Task: estimate the r²SCAN result for a MoBe12(101) slab (I4/mmm) (terminated by a half layer of Be over Be and 4 Be and, on the other side, terminated by a half layer of Be over MoBe4).
Answer: mean surface energy 2.48 J/m² and mean tensile surface stress averaged over directions 1.6 N/m

Q: What does r²SCAN give for the (110) surface of Sr2Pt2In (C2/c) (ending in Pt over Sr and, on the other side, ending in 2 Sr over Pt)?
A: The mean surface energy is 0.92 J/m² and the mean tensile surface stress averaged over directions is 0.4 N/m.

Task: estimate the r²SCAN result for a Sr2ZnF6(112) slab (Cmce) (terminated by SrF (out of SrF2) over F, ZnF2, F, SrF2 and F and, on the other side, terminated by F (out of SrF2) over F and Sr).
Answer: mean surface energy 0.63 J/m², empty surface states below conduction bottom 0.24 eV and mean tensile surface stress averaged over directions 0.5 N/m

Task: estimate the r²SCAN result for an Y3Ag2Au(001) slab (P4/mmm) (terminated by Y over Ag and, on the other side, terminated by Ag over Y).
Answer: mean surface energy 1.31 J/m² and mean tensile surface stress averaged over directions 1.1 N/m

Q: What does r²SCAN give for a Zr21S8(110) slab (I4/m) (terminated by Zr over S and 3 Zr and, on the other side, terminated by S over Zr)?
A: The mean surface energy is 1.55 J/m² and the mean tensile surface stress averaged over directions is 1.3 N/m.

Task: estimate the r²SCAN result for the (10-11) surface of NbMn2 (P63/mmc) (ending in Nb over 2 Mn and, on the other side, ending in NbMn over Mn).
Answer: mean surface energy 2.41 J/m² and mean tensile surface stress averaged over directions 0.6 N/m

Q: What does r²SCAN give for a Cu2AlBSe4(102) slab (I-4) (terminated by Se over Cu2AlBSe2)?
A: The mean surface energy is 0.44 J/m², the filled surface states above valence top is 0.20 eV, the empty surface states below conduction bottom is 0.84 eV and the mean tensile surface stress averaged over directions is 0.4 N/m.

Q: What does r²SCAN give for a Zr4O(01-12) slab (R-3) (terminated by a half layer of Zr over 2 Zr and 2 O and, on the other side, terminated by a half layer of Zr over 2 Zr and O)?
A: The mean surface energy is 2.01 J/m² and the mean tensile surface stress averaged over directions is 1.5 N/m.

Task: estimate the r²SCAN result for a BaRhGe3(101) slab (I4mm) (terminated by Ba over Ge and Rh and, on the other side, terminated by Ge over Ge and Rh).
Answer: mean surface energy 0.99 J/m² and mean tensile surface stress averaged over directions 1.5 N/m

Task: estimate the r2SCAN+rVV10 result for a BaSr3Ir(101) slab (P2_1) (terminated by Sr over Sr and Ir and, on the other side, terminated by Sr over Sr).
Answer: mean surface energy 0.48 J/m² and mean tensile surface stress averaged over directions 0.1 N/m

Task: estimate the r²SCAN result for the (10-11) surface of Ca3Rh4Al12 (P63/mmc) (ending in Al over 2 Ca and, on the other side, ending in Al over 4 Al).
Answer: mean surface energy 1.51 J/m² and mean tensile surface stress averaged over directions 1.6 N/m

Task: estimate the r²SCAN result for the (001) surface of Sc2Cr3Si4 (P41212) (ending in half a plane of Sc over Cr and, on the other side, ending in half a plane of Sc over Si).
Answer: mean surface energy 2.06 J/m² and mean tensile surface stress averaged over directions 0.6 N/m

Task: estimate the r²SCAN result for the (110) surface of NdCu4Al8 (I4/mmm) (ending in 2 Al over 2 Al and 2 Cu and, on the other side, ending in NdCu2 over 2 Al).
Answer: mean surface energy 1.41 J/m² and mean tensile surface stress averaged over directions 1.8 N/m

Q: What does r²SCAN give for the (010) surface of La4O4Se3 (Amm2) (ending in Se (out of La4O4Se3) over La4O4Se (out of La4O4Se3) and La4O4Se3 and, on the other side, ending in 2 Se (out of La4O4Se3) over La4O4Se2 (out of La4O4Se3) and La4O4Se3)?
A: The mean surface energy is 0.98 J/m², the filled surface states above valence top is 0.30 eV and the mean tensile surface stress averaged over directions is 0.7 N/m.

Q: What does r²SCAN give for a C14 MoBe2(10-11) slab (terminated by a half layer of Mo over 2 Be and, on the other side, terminated by a half layer of Mo over MoBe)?
A: The mean surface energy is 3.34 J/m² and the mean tensile surface stress averaged over directions is 2.0 N/m.

Task: estimate the r²SCAN result for the (0001) surface of ReB2-type WB2 (P63/mmc) (ending in W over B and, on the other side, ending in B over B).
Answer: mean surface energy 4.26 J/m² and mean tensile surface stress averaged over directions 3.4 N/m

Q: What does r²SCAN give for the (110) surface of La3Y4S8 (C2/m) (ending in half a plane of La2Y over 4 S)?
A: The mean surface energy is 1.07 J/m² and the mean tensile surface stress averaged over directions is 0.3 N/m.

Q: What does r2SCAN+U give for a BaMoO3(001) slab (C222_1) (terminated by BaO3 over Mo and, on the other side, terminated by Mo over BaO3)?
A: The mean surface energy is 1.14 J/m², the filled surface states above valence top is 0.21 eV and the mean tensile surface stress averaged over directions is -0.3 N/m.

Q: What does r²SCAN give for the (001) surface of Sc5Ir4Ag (P4/mmm) (ending in Sc over Ir, Sc, Ir, Sc, Ir, Sc and Ir and, on the other side, ending in Ag over Sc)?
A: The mean surface energy is 1.22 J/m² and the mean tensile surface stress averaged over directions is 1.6 N/m.

Task: estimate the r²SCAN result for a LuAgPb(10-10) slab (P-62m) (terminated by a half layer of Ag over Pb and, on the other side, terminated by a half layer of Ag over LuAgPb).
Answer: mean surface energy 1.05 J/m² and mean tensile surface stress averaged over directions 1.0 N/m

Q: What does r²SCAN give for a La2Pd3ZnSn4(001) slab (P-4m2) (terminated by Pd over 2 Sn and, on the other side, terminated by La over Sn)?
A: The mean surface energy is 1.15 J/m² and the mean tensile surface stress averaged over directions is 0.2 N/m.

Q: What does r²SCAN give for the (110) surface of SrRu4Sb12 (Im-3) (ending in Sb over 2 Sb and, on the other side, ending in 2 Sb over Ru2Sb2)?
A: The mean surface energy is 0.98 J/m² and the mean tensile surface stress averaged over directions is 0.1 N/m.

Task: estimate the r²SCAN result for a K2Hg7(10-11) slab (P-3m1) (terminated by Hg over 2 Hg, Hg and 2 K and, on the other side, terminated by 2 Hg over Hg and 2 K).
Answer: mean surface energy 0.29 J/m² and mean tensile surface stress averaged over directions 0.2 N/m

Task: estimate the r²SCAN result for a Ta3Al2C(111) slab (P4_132) (terminated by Ta (out of Ta3C) over Al and, on the other side, terminated by Ta2C (out of Ta3C) over Al).
Answer: mean surface energy 2.71 J/m² and mean tensile surface stress averaged over directions 2.0 N/m